| Crystal | Space group | Case | Theory | Result | expt. |
|---|---|---|---|---|---|
| orthorhombic Zn₂(SeO₃)F₂ | #62 | - | r²SCAN shifted to the HSE06 gap | lowest photon energy with direct absorption coefficient α_dir ≥ 1 μm⁻¹ 6.19 eV; computed absorption onset relative to the band gap 0.00 eV; lowest photon energy with direct absorption coefficient α_dir ≥ 10 μm⁻¹ 6.56 eV; α at 589 nm (direct transitions only) 0.00 per μm; ideal solar cell efficiency for a 0.5 μm thick absorber with direct absorption only 0.0 % | - |
| monoclinic Tl₃In₂Br₅ | #12 | - | HSE06 | computed energy gap 2.11 eV | - |
| rhombohedral Ca₆FeN₅ | #161 | - | r2SCAN | mass density 2.91 g/cm³; energy relative to competing phases 80 meV/atom; atomisation energy per atom 4.30 eV/atom; Fermi-level density of states 0.13 per eV per atom | - |
| beta-TeI | C2/m | - | r²SCAN+rVV10 | Pugh's ductility index (B/G) 1.77; longitudinal sound velocity 2.21 km/s; transverse elastic wave velocity vt 1.25 km/s; mean sound velocity vm 1.40 km/s; characteristic Debye temperature Θ 123 K; minimum lattice thermal conductivity 0.23 W/m·K | TeI (α, P-1): Debye temperature 111 K (calorimetric, low-temperature limit, from 1.5 to 5 K) |
| Ba2AlNbO6 | R-3m | - | r2SCAN | bulk modulus K 140 GPa | - |
| rhombohedral K₄ZnSb₂ | #166 | under biaxial strain of -2% in the (101̄0) plane | vdW-DF-cx | computed direct band gap 1.067 eV | - |
| tetragonal CsLi₂SbS₄ | #121 | - | r²SCAN+rVV10 | V/N 26.3 Å^3/atom | - |
| tetragonal Ta₂NiPd₉ | #123 | - | r²SCAN+SOC | orbital magnetic moment of nickel with spins along c 0.089 μ_B; nickel orbital moment m_orb for S ∥ a 0.093 μ_B | - |
| cubic KReCl₆ | #216 | - | r²SCAN+rVV10 | K-site Vzz 0.00 ×10²¹ V/m²; Re-site Vzz 0.00 ×10²¹ V/m²; Cl-site Vzz 13.7 ×10²¹ V/m²; asymmetry parameter η of the Cl EFG tensor 0.21; Cl quadrupolar coupling magnitude 27.0 MHz; highest ν_NQR(Cl) 13.6 MHz | - |
| tetragonal PrSF | #129 | - | r²SCAN+SOC | Seebeck coefficient Sa of the undoped material at 900 K -464 μV/K; Sc (undoped, 900 K) -543 μV/K | - |
| film of I4/mmm PbF₄ (001) on P4/nmm LaCuOS (001) | - | - | r²SCAN+rVV10 | separation work 2.13 J m⁻²; shortest interatomic distance across the interface 1.83 Å | - |
| hexagonal MgZr₅Sb₃ | #193 | - | r2SCAN | L* 76; CIELAB red-green coordinate a* 4; CIELAB b* (+ yellow, − blue) 7; colour coordinate C* (CIELAB) 8 | - |
| Pd (111)/SrO (110) interface | - | - | r²SCAN+rVV10 with HSE06 band edges | Schottky barrier Φn 2.34 eV | - |
| monoclinic Na₂Co(CO₃)(SO₄) | #4 | - | r²SCAN+U | ΔEf -1.78 eV/atom | - |
| film of Cmc2₁ Zn₂PN₃ (100) on Pca2₁ HfO₂ (210) | - | - | r²SCAN+rVV10 | separation work 1.72 J m⁻²; shortest interatomic distance across the interface 1.94 Å; interface dipole 0.199 eV | - |
| orthorhombic YCoNi | #74 | (0 1 1) face | r2SCAN | r2SCAN Ead(H₂O) -0.94 eV; r2SCAN Ead(NH₃) -0.99 eV; ΔEad(H₂O) − ΔEad(NH₃) from DFT with r²SCAN 0.056 eV | - |
| Ca4Nb2O9 | P21/c | interstitial Nb | DD-RSH-CAM | transition level (5+/4+) above Ev 4.24 eV; transition level (5+/4+) below Ec 2.01 eV; transition level (4+/3+) above Ev 4.39 eV; transition level (4+/3+) below Ec 1.86 eV; triple donor level (3+/2+) above Ev 4.94 eV; triple donor level (3+/2+) below Ec 1.31 eV | - |
| LaRhP | I41md | -1.6% uniaxial strain along [110] | PBEsol+DMFT | largest persistent d-electron local moment in the paramagnet 0.065 μ_B; instantaneous d-shell moment (maximum over sites) 1.180 μ_B; quasiparticle mass enhancement 1.063 | - |
| orthorhombic RbPdAlF₆ | #62 | - | r2SCAN | a-axis hole mass mh,a 2.2 m_e | - |
| tetragonal Ba₃CaB₂₄ | #123 | - | r2SCAN | ε2 at 0.5 eV excluding the intraband (Drude) term 0.01; ε2 at 0.75 eV excluding the intraband (Drude) term 0.01; ε2 at 1 eV excluding the intraband (Drude) term 0.03; ε2 at 1.25 eV excluding the intraband (Drude) term 0.06; ε2 at 1.5 eV excluding the intraband (Drude) term 0.13; ε2 at 2 eV excluding the intraband (Drude) term 1.8 | - |
| tetragonal HfPdCuGa₂ | #119 | lattice parameters set to HfPdCuSi₂ values | r2SCAN | lowest Γ-point phonon frequency excluding acoustic modes (imaginary reported as negative) 105.4 cm^-1 | - |
| EuThTe6 | Amm2 | - | r²SCAN+rVV10 | magnetisation μ0M 0.30 T; spin polarisation at the Fermi level 64 % | - |
| Ca2Au | C2/m | - | r2SCAN | shortest Au–Au distance 2.95 Å; dNN(Ca–Au) 2.99 Å | - |
| trigonal LaGeBO₅ | #144 | holes | r²SCAN+SOC | Seebeck coefficient (1e+18 cm⁻³ doping, 900 K) 762 μV/K; Seebeck coefficient (1e+19 cm⁻³ doping, 900 K) 564 μV/K; Seebeck coefficient (1e+20 cm⁻³ doping, 900 K) 364 μV/K; Seebeck coefficient (1e+21 cm⁻³ doping, 900 K) 157 μV/K | - |
| orthorhombic KSmF₄ | #62 | - | r2SCAN | one-dimensional r.m.s. amplitude of vibration of potassium atoms at 0 K 0.057 Å; one-dimensional r.m.s. amplitude of vibration of samarium atoms at 0 K 0.032 Å; one-dimensional r.m.s. amplitude of vibration of fluorine atoms at 0 K 0.061 Å | - |
| monoclinic Ti₈Sn₂Bi | #12 | - | r2SCAN | elastic shear modulus 47.7 GPa; Young's modulus 124 GPa; Poisson ratio 0.30; mass density 6.70 g/cm³; inverse volume compressibility 103 GPa; elastic anisotropy (universal index) 1.5 | - |
| cubic BiRhSe | #198 | - | AMSET without the carriers' screening of phonons (r²SCAN's bands fitted to HSE06's, with spin-orbit coupling) | AMSET thermopower at 600 K for 10¹⁹ cm⁻³ hole doping 396 μV/K; hole POP scattering rate at 600 K (undoped crystal) 26.1 per ps; fraction of hole scattering due to polar phonons in the pure crystal at 600 K 85 %; p-type conductivity at p = 10¹⁹ cm⁻³ and 600 K (AMSET) 196 S/cm | - |
| trigonal HfZr₂N₃ | #164 | - | r2SCAN | logarithmic average phonon frequency ω_log in r2SCAN 27.5 meV; defect-free London length λL with the r2SCAN functional 33 nm; ξ_clean (r²SCAN) 52 nm; r2SCAN superconducting gap anisotropy on the Fermi surface 45 %; λ⟨ω²⟩ (r2SCAN) 1199 meV² | - |
| orthorhombic RbAg₂H₃ | #71 | - | LMBJ | average electron effective mass 0.39 m_e | - |
| rhombohedral Ag₃TaSSe₃ | #160 | substitutional Pb on the Ag site (Pb_Ag), 1 out of 12 | HSE06 | computed largest gap near EF 1.510 eV; computed E_gap (HOMO-LUMO) 0.817 eV; cell spin magnetic moment 1 μ_B; largest on-site spin moment 0.238 μ_B | - |
| rhombohedral SmAlO₃ | #167 | - | r2SCAN | elastic shear modulus 130 GPa; Young's modulus 323 GPa | SmAlO3 (perovskite, Pnma): shear modulus 123 GPa (isotropic aggregate value) |
| monoclinic K₃TlBr₆ | #14 | - | r²SCAN+rVV10 | DOS effective mass md* of the conduction band 1.3 m_e; conduction band effective density of states Nc at 300 K 3.8e+19 cm^-3; E_CB2 − E_CB1 0.03 eV; hole eff. mass 12 m_e; hole DOS effective mass 11 m_e; effective density of states in the valence band at 300 K 9.7e+20 cm^-3 | - |